{"compound": "3R-tantalum disulphide", "space_group": "R3m, No. 160", "system": "sheet, 2 layers", "method": "PBE+D3(BJ)", "cleavage energy [J/m²]": 0.57}
{"compound": "6H-cadmium diiodide", "space_group": "P3m1, No. 156", "system": "sheet, 3 layers", "method": "PBEsol+D3(BJ)", "cleavage energy [J/m²]": 0.39}
{"compound": "ordered WSe0.25S1.75", "space_group": "R3m, No. 160", "system": "sheet, 1 layer", "method": "PET-MAD-S 1.6+D3(BJ) (machine-learned potential)", "cleavage energy [J/m²]": 0.49}
{"compound": "Ge2CO2", "space_group": "I-4m2", "system": "sheet, 2 layers", "method": "SevenNet-0+D3(BJ) (machine-learned potential)", "cleavage energy [J/m²]": 0.50}
{"compound": "SnSi2C3", "space_group": "Imm2, No. 44", "system": "sheet, 1 layer", "method": "rev-vdW-DF2", "remark": "doubtful", "cleavage energy [J/m²]": 0.33}
{"compound": "diantimony triselenide", "space_group": "Pnma, No. 62", "system": "sheet, 2 layers", "method": "PBE+D3", "cleavage energy [J/m²]": 0.44}
{"compound": "SnCuO2", "space_group": "Cm", "system": "sheet, 2 layers", "method": "r2SCAN+rVV10", "cleavage energy [J/m²]": 0.49}
{"compound": "Hf2TiS6", "space_group": "C2/m", "system": "sheet, 2 layers", "method": "LDA", "cleavage energy [J/m²]": 0.28}
{"compound": "dithallium oxide", "space_group": "R-3m, No. 166", "system": "sheet, 2 layers", "method": "rev-vdW-DF2", "cleavage energy [J/m²]": 0.30}
{"compound": "Bi2SSe2", "space_group": "R-3m, No. 166", "system": "sheet, 1 layer", "method": "PBE+D3", "cleavage energy [J/m²]": 0.37}
{"compound": "lanthanum tritelluride", "space_group": "Cmcm, No. 63", "system": "sheet, 2 layers", "method": "LDA", "remark": "doubtful", "cleavage energy [J/m²]": 0.34}
{"compound": "ordered WS1.5Se0.5", "space_group": "Pm, No. 6", "system": "sheet, 1 layer", "method": "PBE+D3(BJ)", "cleavage energy [J/m²]": 0.56}